DFT results

H8SrY2 (No. 123) by DFT (r2SCAN) -> volume of the conventional unit cell (Z = 1) 162.2 Å³
CuRh (No. 38) by optPBE-vdW -> volume of the unit cell 160.4 Å³, number of atoms in the cell 12
Ag3Se2Tl (No. 12) by r2SCAN+rVV10 -> unit-cell volume (Z = 4) 555.8 Å³, volume per atom 23.16 Å³
Sn2LaTaO6 (R-3) by DFT-PBEsol -> volume of the unit cell (hexagonal axes, 30 atoms) 450.6 Å³
graphite (C) (No. 194) by GFN1-xTB (tight binding) -> volume of the conventional unit cell (4 atoms) 34.03 Å³
PbTi5 (No. 65) by PET-OMat-S (machine-learned potential) -> volume of the conventional unit cell (Z = 2) 220.7 Å³
BCo3Hf (No. 221) by hybrid DFT (HSE06) -> unit cell volume (Z = 1) 55.06 Å³, volume per atom 11.01 Å³
Ag3BiInSn (No. 146) by DFT (r2SCAN) -> volume of the conventional unit cell (hexagonal axes) 408.5 Å³, number of formula units Z 3